Simulation summary

1. SrNi2In (space group R3m): DFT (r2SCAN) energy above the ground-state hull 133 meV per atom, crystal binding energy relative to isolated atoms 3.52 eV per atom, DOS at the Fermi level 0.58 per eV per atom, bare Sommerfeld coefficient 5.44 mJ/(mol K²), ρ 6.09 g cm⁻³
2. CrMnAsO6 (space group P4_2nm): r²SCAN+U C_V at 50 K 7.2 J/(mol K), C_V at 100 K 39.6 J/(mol K), C_V at 200 K 108.0 J/(mol K), C_V at 298 K 152.1 J/(mol K), C_V at 600 K 200.7 J/(mol K), C_V at 1000 K 215.1 J/(mol K)
3. W2Ce3N6 (space group I4/mmm): DFT (r2SCAN) energy above the ground-state hull 0.0 meV per atom, crystal binding energy relative to isolated atoms 6.46 eV per atom, DOS at the Fermi level 0.45 per eV per atom, bare Sommerfeld coefficient 11.6 mJ/(mol K²), ρ 9.44 g cm⁻³, spin-orbit-corrected formation energy per atom -1.303 eV per atom
4. La2Ni2Zn (space group Immm): DFT (r2SCAN) C_V at 50 K 65.0 J/(mol K), C_V at 100 K 103.0 J/(mol K), C_V at 200 K 118.5 J/(mol K), C_V at 298 K 122.0 J/(mol K), C_V at 600 K 124.0 J/(mol K), C_V at 1000 K 124.5 J/(mol K)
5. Sn2PdSr2O8 (space group C2/m): DFT (r2SCAN) C_V at 50 K 40 J/(mol K), C_V at 100 K 104 J/(mol K), C_V at 200 K 199 J/(mol K), C_V at 298 K 251 J/(mol K), C_V at 600 K 302 J/(mol K), C_V at 1000 K 316 J/(mol K)
6. Al2Ni21B6 (space group Fm-3m): DFT (r2SCAN) energy above the ground-state hull 0.0 meV per atom, crystal binding energy relative to isolated atoms 5.23 eV per atom, DOS at the Fermi level 0.53 per eV per atom, bare Sommerfeld coefficient 36.0 mJ/(mol K²), ρ 8.08 g cm⁻³
7. Ga3NiCo2 (space group P-3m1), (10-10)-oriented surface, t_film = 3.5 Å: PBEsol+DMFT Sommerfeld coefficient γ 59.316 mJ/(mol K²)
8. LaCrSi2 (space group Cmcm): DFT (r2SCAN) energy above the ground-state hull 0.0 meV per atom, crystal binding energy relative to isolated atoms 4.79 eV per atom, DOS at the Fermi level 0.37 per eV per atom, bare Sommerfeld coefficient 3.52 mJ/(mol K²), ρ 5.19 g cm⁻³
9. FeMnS3 (space group P2_1/m), (010)-oriented surface, t_film = 6.5 Å: PBEsol+DMFT Sommerfeld coefficient γ 27.660 mJ/(mol K²)
10. Yb2LiCl5 (space group C2/c): DFT (r2SCAN) C_V at 50 K 69.6 J/(mol K), C_V at 100 K 135.2 J/(mol K), C_V at 200 K 177.6 J/(mol K), C_V at 298 K 188.8 J/(mol K), C_V at 600 K 196.8 J/(mol K), C_V at 1000 K 198.4 J/(mol K)
11. Zr4SrN5 (space group C2/m): a learned potential, quasi-harmonic to first order, at constant pressure, without any electrons' part, on a structure that the potential relaxed and DFT didn't heat capacity at constant pressure at 300 K by a learned potential 202 J/(mol K)
12. Rh2YB2 (space group Fddd): DFT (r2SCAN) energy above the ground-state hull 24 meV per atom, crystal binding energy relative to isolated atoms 6.24 eV per atom, DOS at the Fermi level 0.39 per eV per atom, bare Sommerfeld coefficient 4.60 mJ/(mol K²), ρ 7.37 g cm⁻³